Calculated properties

YNi2P2 [I4/mmm] / r²SCAN / elastic stiffness constant C11 285 GPa / elastic stiffness constant C12 70.2 GPa / elastic stiffness constant C13 109 GPa / elastic stiffness constant C33 257 GPa / elastic stiffness constant C44 115 GPa / elastic stiffness constant C66 64.0 GPa
cubic thallium cadmium sulfate [No. 198] / optB88-vdW / calculated bandgap 4.33 eV
rhombohedral Cr1 Na4 S8 Y3 [No. 166] / r²SCAN / effective mass of electrons 1.20 m₀
hexagonal Nb1 Pt1 Si1 [No. 189] / r²SCAN / mean Bader effective charge Q_B of Nb 1.26 e / mean Bader effective charge Q_B of Pt -1.57 e / mean Bader effective charge Q_B of Si 0.31 e